compound  symmetry  method  remark  result  measured
cubic CdPd7  Fm-3m, #225  PBEsol  -  polycrystalline shear modulus in the Voigt-Reuss-Hill approximation 52.82 GPa; Hill Young's modulus E_H 144.8 GPa; stiffness matrix element C11 226.5 GPa; stiffness matrix element C12 166.2 GPa; stiffness matrix element C44 76.85 GPa; Hill-averaged Poisson ratio 0.370  -
hexagonal Ge2Pu  P6/mmm, #191  MACE-MPA-0 (machine-learned potential)  not the ground state  polycrystalline shear modulus in the Voigt-Reuss-Hill approximation 23.02 GPa; Hill Young's modulus E_H 63.39 GPa; stiffness matrix element C11 120.3 GPa; stiffness matrix element C12 102.2 GPa; stiffness matrix element C13 62.94 GPa; stiffness matrix element C33 98.91 GPa  -
Ni  -  MACE-MPA-0 (machine-learned potential)  -  polycrystalline shear modulus in the Voigt-Reuss-Hill approximation 94.93 GPa; Hill Young's modulus E_H 248.4 GPa; stiffness matrix element C11 290.1 GPa; stiffness matrix element C12 179.1 GPa; stiffness matrix element C44 136.0 GPa; Hill-averaged Poisson ratio 0.308  shear modulus = 76 GPa (typical value), Young's modulus = 207 GPa (bulk), C11 = 250 GPa (single crystal, 298 K, demagnetised), C12 = 147.3 GPa (cubic, single crystal, 298 K), C44 = 122 GPa (single crystal, 298 K, zero magnetic field), Poisson's ratio = 0.31 (fcc)
orthorhombic AlCuGa2Ir2Ti3  Amm2, #38  SevenNet-0 (machine-learned potential)  -  polycrystalline shear modulus in the Voigt-Reuss-Hill approximation 27.62 GPa; Hill Young's modulus E_H 77.37 GPa; Hill-averaged Poisson ratio 0.401; isotropic aggregate V_P 4.221 km s⁻¹; transverse acoustic velocity v_T in polycrystalline form 1.718 km s⁻¹; Debye temperature derived from elastic moduli 235.1 K  -
BaMgPF  P4/nmm  rev-vdW-DF2  -  polycrystalline shear modulus in the Voigt-Reuss-Hill approximation 30.51 GPa; Hill Young's modulus E_H 76.16 GPa; stiffness matrix element C11 106.8 GPa; stiffness matrix element C12 18.90 GPa; stiffness matrix element C13 34.65 GPa  -
B8 AlP  -  GFN1-xTB (tight binding)  -  polycrystalline shear modulus in the Voigt-Reuss-Hill approximation 22.69 GPa; Hill Young's modulus E_H 62.51 GPa; stiffness matrix element C11 114.0 GPa; stiffness matrix element C12 65.00 GPa; stiffness matrix element C13 66.19 GPa; stiffness matrix element C33 149.3 GPa  -
monoclinic ordered K2Cd0.5Zn0.5Sn  Cm, #8  PET-OMAD-S (machine-learned potential)  -  polycrystalline shear modulus in the Voigt-Reuss-Hill approximation 7.33 GPa; Hill Young's modulus E_H 18.67 GPa; highest Gamma-point phonon wavenumber of the calculated cell 224.2 cm⁻¹; energy difference ΔE with respect to the C2/m arrangement having 100% dissimilar-atom pairs 0.582 meV/atom; Hill-averaged Poisson ratio 0.273; isotropic aggregate V_P 2.645 km s⁻¹  -
monoclinic AsMoP  P2/c, #13  PET-MAD-S 1.6 (machine-learned potential)  -  polycrystalline shear modulus in the Voigt-Reuss-Hill approximation 92.70 GPa; Hill Young's modulus E_H 226.5 GPa; Hill-averaged Poisson ratio 0.222; isotropic aggregate V_P 6.097 km s⁻¹; transverse acoustic velocity v_T in polycrystalline form 3.645 km s⁻¹; Debye temperature derived from elastic moduli 476.5 K  -
monoclinic CaI4Sn  C2/m, #12  vdW-DF-cx  -  polycrystalline shear modulus in the Voigt-Reuss-Hill approximation 8.43 GPa; Hill Young's modulus E_H 21.28 GPa; Hill-averaged Poisson ratio 0.262  -
orthorhombic La4LiPd3  Pmm2, #25  PET-OMAD-S (machine-learned potential)  -  polycrystalline shear modulus in the Voigt-Reuss-Hill approximation 12.82 GPa; Hill Young's modulus E_H 35.47 GPa; Hill-averaged Poisson ratio 0.384; isotropic aggregate V_P 3.057 km s⁻¹; transverse acoustic velocity v_T in polycrystalline form 1.327 km s⁻¹; Debye temperature derived from elastic moduli 152.3 K  -
L12 Co3Pt  -  MACE-MPA-0 (machine-learned potential)  -  polycrystalline shear modulus in the Voigt-Reuss-Hill approximation 115.6 GPa; Hill Young's modulus E_H 294.3 GPa; stiffness matrix element C11 326.6 GPa; stiffness matrix element C12 161.1 GPa; stiffness matrix element C44 144.5 GPa; highest Gamma-point phonon wavenumber of the calculated cell 190.9 cm⁻¹  -
tetragonal ordered BaZr0.5Ti0.5N2  P4mm, #99  LDA  -  polycrystalline shear modulus in the Voigt-Reuss-Hill approximation 46.09 GPa; Hill Young's modulus E_H 122.4 GPa; stiffness matrix element C11 190.1 GPa; stiffness matrix element C12 131.4 GPa; stiffness matrix element C13 81.28 GPa  -
tetragonal CaIn7Ir2  I4/mmm, #139  MACE-MPA-0 (machine-learned potential)  -  polycrystalline shear modulus in the Voigt-Reuss-Hill approximation 26.47 GPa; Hill Young's modulus E_H 68.75 GPa; stiffness matrix element C11 96.61 GPa; stiffness matrix element C12 30.57 GPa; stiffness matrix element C13 43.46 GPa; stiffness matrix element C33 83.81 GPa  -
cubic double perovskite AlNbO6Sr2  -  PBEsol  -  polycrystalline shear modulus in the Voigt-Reuss-Hill approximation 112.6 GPa; Hill Young's modulus E_H 279.6 GPa; stiffness matrix element C11 318.4 GPa; stiffness matrix element C12 111.5 GPa; stiffness matrix element C44 119.2 GPa; Hill-averaged Poisson ratio 0.242  -
orthorhombic HfSi3Zr5  Amm2, #38  PET-MAD-S 1.6 (machine-learned potential)  -  polycrystalline shear modulus in the Voigt-Reuss-Hill approximation 61.68 GPa; Hill Young's modulus E_H 156.9 GPa; highest Gamma-point phonon wavenumber of the calculated cell 401.1 cm⁻¹; mixing energy relative to Hf2Si and Zr2Si in the P-62m structure -15.37 meV/atom; Hill-averaged Poisson ratio 0.272; isotropic aggregate V_P 5.411 km s⁻¹  -
tetragonal GeO4Ti  I-4m2, #119  r2SCAN  -  polycrystalline shear modulus in the Voigt-Reuss-Hill approximation 78.67 GPa; Hill Young's modulus E_H 209.1 GPa; highest Gamma-point phonon wavenumber of the calculated cell 833.6 cm⁻¹; mixing energy relative to TiO2 and GeO2 in the I41/amd structure 14.78 meV/atom; Hill-averaged Poisson ratio 0.329; isotropic aggregate V_P 8.170 km s⁻¹  -